First-principles data

* monoclinic Ag3PtMg2 (No. 10): MACE-MPA-0 (machine-learned potential) volume of the conventional unit cell 105.5 Å³, number of atoms in the cell 6, volume per atom 17.59 Å³
* KAuO2 (Cmcm): PBE unit cell volume (16 atoms) 329.6 Å³
* Ge4Sn4SeSTe6 (I4mm): PBEsol conventional cell volume 870.9 Å³, number of formula units Z 2, volume per atom 27.21 Å³
* tetragonal Co3WSi5 (No. 119): r²SCAN+rVV10 cell volume V (18 atoms) 235.3 Å³, volume per atom 13.07 Å³
* orthorhombic NiCu (No. 51): SevenNet-l3i5 (machine-learned potential) unit cell volume 45.09 Å³, number of atoms in the cell 4
* tetragonal SiO2 (No. 141): rev-vdW-DF2 unit-cell volume 105.2 Å³, number of atoms in the cell 12
* cuprite-type Ag2O: SCAN unit cell volume (Z = 2) 106.1 Å³
* rhombohedral BiRa2I (No. 166): r²SCAN+rVV10 unit cell volume (hexagonal axes) 603.1 Å³, number of atoms in the cell 12
* YRh3Sn2 (P6/mmm): r2SCAN unit-cell volume 116.0 Å³, number of atoms in the cell 6
* trigonal SnAuSb (No. 156): r2SCAN cell volume (3 atoms) 74.69 Å³
* monoclinic CoAcRbO4 (No. 11): r²SCAN+U unit cell volume 267.1 Å³, number of atoms in the cell 14
* rhombohedral HfFe2SrO6 (No. 155): PET-OMat-S (machine-learned potential) (remark: not the ground state) unit cell volume (hexagonal axes, Z = 3) 355.2 Å³, volume per atom 11.84 Å³